Computed values

| crystal | symmetry | theory | result |
|---|---|---|---|
| Co1 Fe3 Ni1 Pt1 | P3m1, trigonal | EAM (force field) | unit-cell volume 68.74 Å³; number of atoms in the cell 6 |
| Ag1 Ti2 Zn1 | I4/mmm, tetragonal | DFT (r2SCAN) | unit-cell volume (8 atoms) 128.1 Å³ |
| O8 Sn3 Zr1 | Fmm2, orthorhombic | SevenNet-l3i5 (machine-learned potential) | unit-cell volume 1497 Å³; number of formula units Z 4 |
| Sr2TeBr2 | P-3m1 | r2SCAN+rVV10 | unit-cell volume (Z = 1) 174.7 Å³ |